Simulation summary

FeCu3 in P4/mmm, no. 123 was studied in r²SCAN, where its permittivity at 633 nm (ε1) equals -11 and its permittivity at 633 nm (ε2) equals 17.